Pb3Hg2Te5 in R-3m was studied in PET-OMat-S (machine-learned potential), where its unit cell volume (hexagonal axes) equals 987.0 Å³, its number of formula units Z equals 3 and its volume per atom equals 32.90 Å³.
Within GGA-PBE, tetragonal HfGeZr2O8 in P-42m, no. 111 is found to have a unit cell volume (Z = 1) of 132.1 Å³ and a volume per atom of 11.00 Å³.
Within vdW-DF-C09, CrSb3S8 in R-3m is found to have a unit cell volume (hexagonal axes) of 791.5 Å³ and a number of atoms in the cell of 36.
rhombohedral Li3PtPd8 in R-3m, no. 166 was studied in r²SCAN, where its unit cell volume (hexagonal axes, 36 atoms) equals 604.8 Å³ and its volume per atom equals 16.80 Å³.
Within SCAN, monoclinic Ba2V4Te3O18 in C2/c, no. 15 is found to have a unit cell volume of 1629 Å³ and a number of formula units Z of 4.
Within WC, tetragonal CoGe2 in I4/mmm, no. 139 is found to have a unit cell volume (6 atoms) of 84.43 Å³ and a volume per atom of 14.07 Å³.
monoclinic CaZn7O8 in Cm, no. 8 was studied in HSE, where its unit cell volume equals 401.0 Å³ and its number of formula units Z equals 2.
Within r²SCAN, triclinic Sc4S4Se in P-1, no. 2 is found to have a unit cell volume of 183.5 Å³ and a number of atoms in the cell of 9.